GFN1-xTB (tight binding) run on hcp elemental ruthenium, uniaxially strained by +2% along [11̄00] finished: lowest ω_opt(Γ) (< 0 if imaginary) = 152.0 cm-1
LDA run on Mg2C3 (C2/m), +3.6% uniaxial strain along [001] finished: lowest ω_opt(Γ) (< 0 if imaginary) = 232.5 cm-1
AM05+SOC run on Al2 Ru1 (I4/mmm, #139), uniaxially strained by +1.5% along [001] finished: lowest ω_opt(Γ) (< 0 if imaginary) = 249.6 cm-1
PBEsol run on Ag1 Br2 Na1 (R3̄m, #166) finished: lowest ω_opt(Γ) (< 0 if imaginary) = 61.99 cm-1, mean clamped-ion dielectric constant = 4.166, polarization-averaged long-wavelength refractive index = 2.041, birefringence n∥ − n⊥ relative to the optic axis = -0.092
PBEsol run on Co4 Ge4 Nb1 Ta3 (P4̄3m, #215) finished: lowest ω_opt(Γ) (< 0 if imaginary) = 120.6 cm-1
PBEsol run on Al2 Ca2 Cd3 Ga2 Zn1 (C2, #5), sheared by +2.25% between the [001] and [010] axes finished: lowest ω_opt(Γ) (< 0 if imaginary) = 48.60 cm-1
PET-MAD-S 1.6 (machine-learned potential) run on I5 In1 K2 (C2, #5) finished: lowest ω_opt(Γ) (< 0 if imaginary) = 16.79 cm-1
PET-OMAD-S (machine-learned potential) run on HfSnGe2O8 (C2/m) finished: lowest ω_opt(Γ) (< 0 if imaginary) = 89.38 cm-1, average lattice thermal conductivity at 300 K = 15.34 W/m·K, κl,avg (300 K, no isotope scattering) = 15.64 W/m·K